LuMgPd2 [No. 225] / r²SCAN / width of the photon-energy range with indefinite permittivity 0.00 eV / C*_ab 15 / CIELAB lightness 80 / CIELAB red–green component -3 / colour coordinate b* 14 / lowest plasma energy ħω_p over all polarisations 6.92 eV
GePtSc [No. 62] / r²SCAN / width of the photon-energy range with indefinite permittivity 0.00 eV / C*_ab 2 / CIELAB lightness 71 / CIELAB red–green component 2 / colour coordinate b* -1 / lowest plasma energy ħω_p over all polarisations 3.42 eV
AgPtY2 [No. 26] / r²SCAN / width of the photon-energy range with indefinite permittivity 0.00 eV / C*_ab 7 / CIELAB lightness 75 / CIELAB red–green component 4 / colour coordinate b* 6 / lowest plasma energy ħω_p over all polarisations 2.84 eV
tetragonal Ni12P5 / r²SCAN / width of the photon-energy range with indefinite permittivity 0.00 eV / C*_ab 7 / CIELAB lightness 77 / CIELAB red–green component 0.00 / colour coordinate b* 7 / lowest plasma energy ħω_p over all polarisations 2.98 eV
LiAcSb2Se [I4/mmm] / r2SCAN+rVV10 / width of the photon-energy range with indefinite permittivity 1.66 eV / C*_ab 15 / CIELAB lightness 80 / CIELAB red–green component -5 / colour coordinate b* 14 / lowest plasma energy ħω_p over all polarisations 1.21 eV
Hg4I [P6/mmm] / r2SCAN+rVV10 / width of the photon-energy range with indefinite permittivity 1.04 eV / C*_ab 3 / CIELAB lightness 74 / CIELAB red–green component 0.00 / colour coordinate b* 3 / lowest plasma energy ħω_p over all polarisations 1.49 eV
MoPt [No. 51] / r²SCAN / width of the photon-energy range with indefinite permittivity 0.00 eV / C*_ab 3 / CIELAB lightness 81 / CIELAB red–green component 1 / colour coordinate b* -3 / lowest plasma energy ħω_p over all polarisations 3.62 eV
AuGeSc [No. 186] / r2SCAN+rVV10 / width of the photon-energy range with indefinite permittivity 0.00 eV / C*_ab 3 / CIELAB lightness 78 / CIELAB red–green component -1 / colour coordinate b* -3 / solar absorptance α_s (flat surface) 49 %
BaPbSn2 [No. 166] / r²SCAN / width of the photon-energy range with indefinite permittivity 0.00 eV / C*_ab 3 / CIELAB lightness 82 / CIELAB red–green component 1 / colour coordinate b* 3 / lowest plasma energy ħω_p over all polarisations 2.90 eV
Al5Ca2Cu12 [No. 166] / r²SCAN / width of the photon-energy range with indefinite permittivity 0.00 eV / C*_ab 11 / CIELAB lightness 88 / CIELAB red–green component 1 / colour coordinate b* 11 / lowest plasma energy ħω_p over all polarisations 4.15 eV
Ca2InPd [No. 225] / r²SCAN / width of the photon-energy range with indefinite permittivity 0.00 eV / C*_ab 25 / CIELAB lightness 69 / CIELAB red–green component 23 / colour coordinate b* 9 / lowest plasma energy ħω_p over all polarisations 6.13 eV
CaLuNi [Pmmn] / r²SCAN / width of the photon-energy range with indefinite permittivity 0.00 eV / C*_ab 8 / CIELAB lightness 81 / CIELAB red–green component 0.00 / colour coordinate b* 8 / lowest plasma energy ħω_p over all polarisations 2.40 eV
CaRh2B2 [Fddd] / r²SCAN / width of the photon-energy range with indefinite permittivity 0.00 eV / C*_ab 5 / CIELAB lightness 76 / CIELAB red–green component -4 / colour coordinate b* 3 / lowest plasma energy ħω_p over all polarisations 1.93 eV